{"compound": "Mo3TaS7Se", "space_group": "#8", "method": "r2SCAN+D3(BJ)", "unit cell volume [Å³]": 445.0, "number of atoms in the cell": 24}
{"compound": "As4Se3SCl4", "space_group": "#8", "method": "r2SCAN+D3(BJ)", "unit cell volume [Å³]": 598.1, "number of formula units Z": 2, "volume per atom [Å³]": 24.92}
{"compound": "Ni2RuIrZr2Si4", "space_group": "#21", "method": "DFT (PBE)", "unit cell volume (20 atoms) [Å³]": 294.5}
{"compound": "SnSi3CGe3", "space_group": "Cm", "method": "DFT (PBEsol)", "unit cell volume (16 atoms) [Å³]": 310.3}